DFT results

- calcium cadmium zinc oxide Ca2Cd3ZnO6 [C2, #5]: r2SCAN meta-GGA lowest zone-centre optic mode frequency (negative when imaginary) 61.18 cm^-1
- CoMoTeO6 [P21212], at 300 K: r2SCAN+U+rVV10 heat-carrier mean free path (median) 12 nm, v_median of heat-carrying phonons 2.2 km/s, median lifetime of the phonons responsible for heat conduction 5.0 ps
- MoAl12 [Im-3]: r2SCAN meta-GGA average volume per atom 16 Å3/atom
- Zn3SeS2 [Cc, #9]: r2SCAN meta-GGA root-mean-square displacement of Zn along one axis at 298 K 0.106 Å, root-mean-square displacement of Se along one axis at 298 K 0.092 Å, root-mean-square displacement of S along one axis at 298 K 0.092 Å
- V2O3F [Amm2, #38]: r2SCAN+U average volume per atom 11 Å3/atom
- TmSc3(BO3)4 [P-1, #2]: r2SCAN shifted to the HSE06 gap (remark: 4f levels left out) photon energy hν at the 1 per micron onset of direct absorption 6.41 eV, calculated absorption onset energy minus bandgap 0.11 eV, photon energy hν at the 10 per micron onset of direct absorption 6.86 eV, coefficient of direct absorption for 589 nm light 0.00 per μm, ideal solar cell efficiency η (thickness L = 0.5 μm, direct absorption) 0.0 %
- potassium strontium indium bromide KSrInBr6 [P-31c, #163]: r2SCAN+rVV10 zz component of the K electric-field-gradient tensor in its principal axis system 0.078 ×10²¹ V/m², EFG asymmetry parameter η at the K site 0.00, magnitude of the K quadrupole coupling constant 0.114 MHz, highest K NQR frequency 0.057 MHz, zz component of the Sr electric-field-gradient tensor in its principal axis system 2.46 ×10²¹ V/m², EFG asymmetry parameter η at the Sr site 0.00
- copper magnesium tin selenide Cu2MgSnSe4 [P-42m, #111]: r2SCAN meta-GGA N(E_F) including spin-orbit coupling 0.03 per eV per atom
- GeCu2O4 [Fddd], -1% biaxial strain in the (110) plane: PBEsol+DMFT calculated VBM–CBM gap 3.5 eV
- Te0.3Ge0.29As0.22Sb0.19 glass: r2SCAN+rVV10 (remark: a learned potential made the glass; its conductivities tend to be high) 300 K min. thermal conductivity (Cahill-Pohl) 0.32 W/mK, Cahill–Pohl κ_min(T → ∞) 0.33 W/mK, longitudinal sound velocity 2.65 km/s, transverse speed of sound 1.49 km/s
- Nb3VRu2 intermetallic [Cmmm, #65]: r2SCAN meta-GGA shortest Nb–V distance 2.69 Å, shortest Nb–Ru distance 2.73 Å
- PdCu2Zn8 intermetallic [Imm2, #44]: r2SCAN meta-GGA density ρ 8.26 g/cm3
- lanthanum iridium zinc germanide La2Ir4ZnGe3 [P-4m2, #115]: r2SCAN meta-GGA ω_p 3.55 eV, Fermi velocity v_F (rms) 3.84 ×10⁵ m/s, bulk resistivity × electron mean free path 16.6 ×10⁻¹⁶ Ω m², minimum plasma frequency 2.81 eV, plasma frequency along the direction where it is highest 3.87 eV, product of resistivity and electron mean free path along the most favourable axis 15.0 ×10⁻¹⁶ Ω m²
- ScGaAl2O6 [C2/c]: r2SCAN meta-GGA magnitude of the Ga quadrupole coupling constant 33.5 MHz, highest Ga NQR frequency 17.1 MHz, zz component of the Al electric-field-gradient tensor in its principal axis system -1.40 ×10²¹ V/m², EFG asymmetry parameter η at the Al site 0.11, magnitude of the Al quadrupole coupling constant 4.95 MHz, highest Al NQR frequency 1.48 MHz
- In2AlP2Sb [Cm, #8]: r2SCAN meta-GGA average volume per atom 27 Å3/atom
- IrPtP3S [P21, #4], temperature: 300: r2SCAN meta-GGA phonon thermal conductivity κ_ph in the direction where it is highest, from the Boltzmann equation with r2SCAN at room temperature 50.32 W/mK, r2SCAN-BTE orientationally averaged lattice thermal conductivity at room temperature in the isotopically pure limit 48.74 W/mK, four-phonon scattering fraction for heat-carrying modes at room temperature from the Boltzmann transport equation with r2SCAN 2.4 %, κ-weighted median phonon MFP (r2SCAN, BTE, 300 K) 270.6 nm, lattice thermal conductivity along the a axis at room temperature from the Boltzmann transport equation with r2SCAN 46.36 W/mK, κ_ph(300 K) parallel to b from the Peierls–Boltzmann equation at the r²SCAN level 50.32 W/mK